{"compound": "tiemannite (mercury selenide)", "method": "r2SCAN+SOC", "conventional cell volume (Z = 4) [Å³]": 235.8, "volume per atom [Å³]": 29.48}
{"compound": "rock-salt cadmium oxide", "method": "PET-MAD-S 1.6 (machine-learned potential)", "conventional cell volume (8 atoms) [Å³]": 104.1, "volume per atom [Å³]": 13.01}
{"compound": "MgCd2Hg2Se5", "space_group": "I-4m2, No. 119", "method": "GGA-PBEsol", "conventional cell volume [Å³]": 562.3, "number of formula units Z": 2, "volume per atom [Å³]": 28.11}
{"compound": "HfNbC2", "space_group": "P-6m2", "method": "GGA-PBEsol", "conventional cell volume (4 atoms) [Å³]": 46.26}
{"compound": "BaFeN3", "space_group": "Pmc2_1, No. 26", "method": "r²SCAN", "conventional cell volume [Å³]": 175.4, "number of atoms in the cell": 10}
{"compound": "HfS2 (hafnium disulfide)", "space_group": "P6_3mc, No. 186", "method": "r2SCAN+D4", "conventional cell volume (Z = 2) [Å³]": 138.4}
{"compound": "tetragonal strontium hafnate", "space_group": "I4/mcm, No. 140", "method": "MACE-MPA-0 (machine-learned potential)", "conventional cell volume [Å³]": 278.9, "number of atoms in the cell": 20, "volume per atom [Å³]": 13.95}
{"compound": "PaN (protactinium nitride)", "space_group": "Fm-3m, No. 225", "method": "r²SCAN", "conventional cell volume [Å³]": 121.0, "number of atoms in the cell": 8}
{"compound": "Hf3PbC", "space_group": "Cmcm, No. 63", "method": "r²SCAN", "conventional cell volume (Z = 4) [Å³]": 375.2}
{"compound": "Sn3PbS8", "space_group": "R-3, No. 148", "method": "PET-OMat-S (machine-learned potential)", "conventional cell volume (hexagonal axes, 36 atoms) [Å³]": 974.6}
{"compound": "WMoSe4", "space_group": "Pmma, No. 51", "method": "r2SCAN+D3(BJ)", "conventional cell volume [Å³]": 246.2, "number of formula units Z": 2}
{"compound": "Pb2SnBr6", "space_group": "R-3m", "method": "DFT-LDA", "conventional cell volume (hexagonal axes) [Å³]": 862.9, "number of formula units Z": 3}
{"compound": "rock-salt cesium chloride", "method": "GGA-PBE", "conventional cell volume [Å³]": 353.2, "number of atoms in the cell": 8}
{"compound": "HfSi (hafnium monosilicide)", "space_group": "Cmmm, No. 65", "method": "MACE-MPA-0 (machine-learned potential)", "conventional cell volume (4 atoms) [Å³]": 71.59, "volume per atom [Å³]": 17.90}
{"compound": "Ga2TeSe", "space_group": "R3m", "method": "PBE+D3(BJ)", "conventional cell volume (hexagonal axes) [Å³]": 326.0, "number of atoms in the cell": 12}
{"compound": "VN (vanadium nitride)", "space_group": "P6_3mc, No. 186", "method": "PW91", "conventional cell volume [Å³]": 43.07, "number of formula units Z": 2, "volume per atom [Å³]": 10.77}
{"compound": "La5AsS4", "space_group": "Immm, No. 71", "method": "r²SCAN", "conventional cell volume [Å³]": 527.4, "number of formula units Z": 2, "volume per atom [Å³]": 26.37}
{"compound": "Sr2Ru2O7", "space_group": "Fd-3m", "method": "r²SCAN", "conventional cell volume (Z = 8) [Å³]": 1138}
{"compound": "TiGe", "space_group": "F-43m, No. 216", "method": "GGA-PBEsol", "conventional cell volume [Å³]": 191.4, "number of formula units Z": 4}
{"compound": "ZrPtZn2", "space_group": "Fm-3m", "method": "r²SCAN", "conventional cell volume (Z = 4) [Å³]": 249.4}
{"compound": "Ge4TeS3", "space_group": "Pm-3m, No. 221", "method": "GGA-PBE", "conventional cell volume [Å³]": 177.3, "number of formula units Z": 1}
{"compound": "Ag3AuIn8", "space_group": "P422", "method": "r²SCAN", "conventional cell volume (12 atoms) [Å³]": 269.1}
{"compound": "TaNb2Sb", "space_group": "Ama2, No. 40", "method": "r²SCAN", "conventional cell volume (Z = 4) [Å³]": 293.9}
{"compound": "Li3O3(O2)2", "space_group": "Imm2, No. 44", "method": "r²SCAN", "conventional cell volume [Å³]": 200.2, "number of formula units Z": 2, "volume per atom [Å³]": 10.01}